Calculated properties

According to DFT-r2SCAN, La2Ni4SnAs3 (space group P-4m2, no. 115) has a principal EFG component Vzz at the La site of -4.59 ×10²¹ V/m², an asymmetry parameter η of the La EFG tensor of 0.91, a La quadrupolar coupling constant CQ (absolute value) of 22.8 MHz, a highest NQR transition frequency for La of 4.46 MHz, a principal EFG component Vzz at the Sn site of -22.4 ×10²¹ V/m² and an asymmetry parameter η of the Sn EFG tensor of 0.00. According to DFT-r2SCAN, Nd4N2Se3 (space group C2/c, no. 15) has a principal EFG component Vzz at the N site of 0.90 ×10²¹ V/m², an asymmetry parameter η of the N EFG tensor of 0.32, a N quadrupolar coupling constant CQ (absolute value) of 0.444 MHz and a highest NQR transition frequency for N of 0.369 MHz.